Computed values

Within OFR2, CaZnGe (P63/mmc) is found to have a volume of the unit cell of 126.0 Å³ and a number of formula units Z of 2.

PtTeIBr (P2$_{1}$/m, No. 11) was studied in rev-vdW-DF2, where its volume of the conventional unit cell equals 221.4 Å³, its number of atoms in the cell equals 8 and its volume per atom equals 27.67 Å³.

Cs$_{8}$S$_{2}$TeSe (C2/m, No. 12) was studied in DFT (PBEsol) (remark: doubtful: it relaxed to a cell whose proportions differ from the given one's by over 8%), where its unit cell volume equals 1139 Å³ and its number of formula units Z equals 2.

Within LDA+U, BaPbZn$_{2}$O$_{2}$S$_{2}$ (P3m1, No. 156) is found to have a cell volume of 154.5 Å³ and a number of atoms in the cell of 8.

Within HSE06 hybrid DFT, Sr$_{6}$In$_{2}$GaSi$_{3}$ (C2, No. 5) is found to have a cell volume (Z = 2) of 751.4 Å³ and a volume per atom of 31.31 Å³.

Within DFT (PBE), CsSrGaF$_{6}$ (F$\bar{4}$3m, No. 216) is found to have a unit-cell volume (36 atoms) of 678.2 Å³.

Within DFT (PBE), In$_{2}$Al$_{3}$GaN$_{6}$ (Cm, No. 8) is found to have a unit cell volume of 299.7 Å³ and a number of formula units Z of 2.

Within Stillinger-Weber (force field), zinc-blende GaN (F$\bar{4}$3m, No. 216) is found to have a unit-cell volume of 91.87 Å³ and a number of atoms in the cell of 8.